{"compound": "Ba2K2SCl4", "space_group": "I4/mmm", "method": "r2SCAN", "ρ [g cm⁻³]": 3.06, "E_compound − E_competing phases [meV/atom]": 175, "E_coh per atom [eV atom⁻¹]": 3.89}
{"compound": "ZrTe4", "space_group": "P21/m", "method": "r2SCAN", "ρ [g cm⁻³]": 5.58, "E_compound − E_competing phases [meV/atom]": 13, "E_coh per atom [eV atom⁻¹]": 3.62}
{"compound": "MnErGe", "space_group": "Pnma", "method": "r2SCAN", "ρ [g cm⁻³]": 8.46, "E_compound − E_competing phases [meV/atom]": -23, "density of states at the Fermi level [per eV per atom]": 0.77}
{"compound": "palmierite-type Nb2Ba3O8", "method": "r2SCAN", "ρ [g cm⁻³]": 5.32, "E_compound − E_competing phases [meV/atom]": 24, "E_coh per atom [eV atom⁻¹]": 6.37}